Simulation summary

Task: estimate the PET-OMat-S (machine-learned potential) result for AlZr$_{3}$C [Cmcm].
Answer: volume of the conventional unit cell 362.4 Å³ and number of formula units Z 4

Q: What does PET-OMat-S (machine-learned potential) give for kappa-AlCo$_{3}$C [Pm$\bar{3}$m]?
A: The unit-cell volume (5 atoms) is 51.42 Å³.

Q: What does PET-OMAD-S (machine-learned potential) give for ordered RuGe$_{0.2}$Si$_{0.8}$ [P4/mmm]?
A: The conventional cell volume (10 atoms) is 125.4 Å³.

Task: estimate the r²SCAN result for MnErC$_{2}$ [Amm2].
Answer: unit-cell volume (Z = 2) 98.72 Å³

Q: What does PBEsol give for ordered Ge$_{0.125}$Si$_{0.875}$ [R3]?
A: The cell volume (hexagonal axes) is 440.8 Å³, the number of atoms in the cell is 24 and the volume per atom is 18.37 Å³.

Q: What does PBEsol give for AlGa$_{6}$Sb$_{7}$ [I$\bar{4}$m2]?
A: The cell volume V (28 atoms) is 801.5 Å³.

Task: estimate the PET-MAD-S 1.6 (machine-learned potential) result for Ga$_{2}$Ag$_{2}$SeTe$_{3}$ [Fmm2].
Answer: unit cell volume (32 atoms) 815.8 Å³ and volume per atom 25.49 Å³

Q: What does r²SCAN give for hcp hafnium [P6$_{3}$/mmc] (remark: doubtful)?
A: The volume of the conventional unit cell is 44.46 Å³ and the number of atoms in the cell is 2.

Q: What does r2SCAN+U give for Cu3B7O13Cl [F-43c]?
A: The volume of the conventional unit cell (Z = 8) is 1697 Å³.

Task: estimate the r2SCAN+rVV10 result for HgCu$_{2}$GeTe$_{2}$Se$_{2}$ [C2].
Answer: volume of the unit cell (Z = 2) 407.2 Å³

Task: estimate the r²SCAN result for YRh2Pd3 [Cmmm].
Answer: unit cell volume (12 atoms) 206.4 Å³

Task: estimate the PET-OMAD-S (machine-learned potential) result for ordered Sc$_{0.8}$Ga$_{0.2}$N [I4/mmm].
Answer: cell volume 217.0 Å³ and number of atoms in the cell 20

Q: What does PBEsol give for ZnCu$_{7}$ [P2/m]?
A: The unit cell volume (Z = 1) is 92.41 Å³.

Q: What does r²SCAN give for Sn$_{2}$AlCu [I4/mmm]?
A: The unit-cell volume (16 atoms) is 335.5 Å³.

Task: estimate the r²SCAN result for Ac2ScGaO6 [P21/c].
Answer: volume of the unit cell (20 atoms) 261.6 Å³ and volume per atom 13.08 Å³

Q: What does r2SCAN+U give for TaCu$_{2}$LaRa$_{2}$O$_{8}$ [P4/mmm]?
A: The volume of the unit cell (Z = 1) is 197.4 Å³.

Task: estimate the PET-OMat-S (machine-learned potential) result for Li2EuGeS4 [I-42m].
Answer: unit cell volume 333.0 Å³ and number of formula units Z 2

Q: What does PBEsol give for Fe3Te [P4/nmm]?
A: The volume of the conventional unit cell (Z = 2) is 123.6 Å³.

Q: What does BEEF-vdW give for zinc-blende boron phosphide [F$\bar{4}$3m]?
A: The unit cell volume is 94.08 Å³ and the number of atoms in the cell is 8.

Task: estimate the r²SCAN result for SnIrMnHf [F$\bar{4}$3m].
Answer: cell volume (16 atoms) 256.6 Å³

Task: estimate the r²SCAN result for Mg$_{3}$SbAs [Cmme].
Answer: cell volume V (Z = 4) 519.7 Å³

Q: What does PBEsol give for Cd$_{6}$Se$_{4}$TeS [C222]?
A: The conventional cell volume is 685.0 Å³ and the number of atoms in the cell is 24.

Task: estimate the r²SCAN result for HgCsF$_{2}$ [P4/nmm].
Answer: volume of the conventional unit cell (Z = 4) 389.8 Å³ and volume per atom 24.36 Å³

Task: estimate the PBEsol result for NbNO [I4$_{1}$md].
Answer: unit cell volume 155.9 Å³ and number of formula units Z 4

Task: estimate the AM05 result for RuNi [Pmmn].
Answer: unit cell volume 47.55 Å³, number of formula units Z 2 and volume per atom 11.89 Å³

Q: What does PBEsol give for La$_{3}$SbTe$_{2}$ [Immm]?
A: The cell volume V (12 atoms) is 395.6 Å³.

Q: What does MACE-MPA-0 (machine-learned potential) give for Ni$_{2}$PtZnN [P4/mmm]?
A: The cell volume is 57.73 Å³ and the number of atoms in the cell is 5.

Task: estimate the r²SCAN result for In$_{2}$Pd$_{12}$ZrHf [I4/mmm].
Answer: unit cell volume 510.2 Å³ and number of formula units Z 2

Q: What does r2SCAN+rVV10 give for ZrMnP2S [I4/mmm]?
A: The unit-cell volume is 343.4 Å³ and the number of atoms in the cell is 20.

Task: estimate the HISS result for In$_{3}$HfLi$_{2}$ [P4/mmm].
Answer: volume of the unit cell 116.5 Å³ and number of atoms in the cell 6

Q: What does r2SCAN+rVV10 give for Rh3TlB2 [R3m]?
A: The volume of the conventional unit cell (hexagonal axes) is 716.0 Å³, the number of atoms in the cell is 54 and the volume per atom is 13.26 Å³.

Q: What does r²SCAN give for LuScCm$_{2}$O$_{6}$ [C2/m]?
A: The cell volume V is 262.2 Å³ and the number of atoms in the cell is 20.